Simulation summary

1. gamma-yttrium disilicate, 600 K: r²SCAN κ_lat (a axis) 2.9 W/m·K, lattice thermal conductivity κl in the b direction 3.1 W/m·K, κL along c 3.2 W/m·K
2. CrKS4Sn in Pm, no. 6, 300 K: r²SCAN κ_lat (a axis) 4.0 W/m·K, lattice thermal conductivity κl in the b direction 5.2 W/m·K, κL along c 1.2 W/m·K
3. spinel MgO4Rh2, 300 K: r²SCAN κph 56 W/m·K, kL (no isotope scattering) 56 W/m·K, phonon thermal conductivity for a grain size of 100 nm 20 W/m·K, phonon thermal diffusivity 21 mm²/s, ρc_v 2.72 MJ/(m³ K), heat-capacity-weighted mean anharmonic linewidth relative to frequency (%) 0.46
4. Mg5Se4Te in I-4m2, no. 119, 300 K: r2SCAN+rVV10 κph 11 W/m·K, kL (no isotope scattering) 12 W/m·K, phonon thermal conductivity for a grain size of 100 nm 6.1 W/m·K, phonon thermal diffusivity 8.2 mm²/s, ρc_v 1.40 MJ/(m³ K), heat-capacity-weighted mean anharmonic linewidth relative to frequency (%) 0.74
5. Mo3S4 in R-3, at 300 K: r²SCAN κ_lat (a axis) 5.6 W/m·K, lattice thermal conductivity κl in the b direction 5.6 W/m·K, κL along c 5.7 W/m·K
6. zinc molybdate in P21/c, no. 14, 300 K: r²SCAN κ_lat (a axis) 1.8 W/m·K, lattice thermal conductivity κl in the b direction 1.4 W/m·K, κL along c 2.1 W/m·K
7. Ga2AlAsTe3 in Cm, at 600 K: r2SCAN+rVV10 κph 2.7 W/m·K, kL (no isotope scattering) 2.7 W/m·K, phonon thermal conductivity for a grain size of 100 nm 2.0 W/m·K, phonon thermal diffusivity 1.9 mm²/s, ρc_v 1.44 MJ/(m³ K), heat-capacity-weighted mean anharmonic linewidth relative to frequency (%) 2.0
8. potassium plumbate in P63/mcm, no. 193, 600 K: r²SCAN κ_lat (a axis) 2.2 W/m·K, lattice thermal conductivity κl in the b direction 2.2 W/m·K, κL along c 1.3 W/m·K
9. CrCuS4Sn in Imma, no. 74, 600 K: r²SCAN κph 4.0 W/m·K, kL (no isotope scattering) 4.0 W/m·K, phonon thermal conductivity for a grain size of 100 nm 2.2 W/m·K, phonon thermal diffusivity 1.9 mm²/s, ρc_v 2.13 MJ/(m³ K), heat-capacity-weighted mean anharmonic linewidth relative to frequency (%) 3.2
10. AgGaS3Zn in Cm, no. 8, 300 K: r²SCAN κ_lat (a axis) 2.6 W/m·K, lattice thermal conductivity κl in the b direction 3.7 W/m·K, κL along c 2.7 W/m·K
11. Dy2CdS4 in Fd-3m, at 300 K: r2SCAN+rVV10 κph 5.5 W/m·K, kL (no isotope scattering) 5.6 W/m·K, phonon thermal conductivity for a grain size of 100 nm 2.5 W/m·K, phonon thermal diffusivity 3.6 mm²/s, ρc_v 1.54 MJ/(m³ K), heat-capacity-weighted mean anharmonic linewidth relative to frequency (%) 1.8
12. SrMg2Sb2 in P-3m1, at 300 K: r2SCAN+rVV10 κ_lat (a axis) 8.3 W/m·K, lattice thermal conductivity κl in the b direction 8.3 W/m·K, κL along c 7.8 W/m·K
13. BaPt2S4 in P21/m, no. 11, 300 K: r²SCAN κ_lat (a axis) 2.9 W/m·K, lattice thermal conductivity κl in the b direction 4.4 W/m·K, κL along c 1.8 W/m·K
14. Al2BaGeS6 in P1, no. 1, 300 K: r²SCAN κph 1.0 W/m·K, kL (no isotope scattering) 1.0 W/m·K, phonon thermal conductivity for a grain size of 100 nm 0.84 W/m·K, phonon thermal diffusivity 0.67 mm²/s, ρc_v 1.53 MJ/(m³ K), heat-capacity-weighted mean anharmonic linewidth relative to frequency (%) 2.6
15. BiCoSeO6 in P-31c, at 300 K: r2SCAN+U κph 7.7 W/m·K, kL (no isotope scattering) 7.8 W/m·K, phonon thermal conductivity for a grain size of 100 nm 5.9 W/m·K, phonon thermal diffusivity 3.0 mm²/s, ρc_v 2.58 MJ/(m³ K), heat-capacity-weighted mean anharmonic linewidth relative to frequency (%) 0.95
16. Bi2TeSe2 in R3m, at 300 K: r2SCAN+rVV10 κ_lat (a axis) 2.1 W/m·K, lattice thermal conductivity κl in the b direction 2.1 W/m·K, κL along c 0.66 W/m·K; vs experimental value: Bi2TeSe2 (R-3m): thermal conductivity 1.45 W/(m K) (total, n-type), thermal conductivity 1.45 W/(m K) (n-type)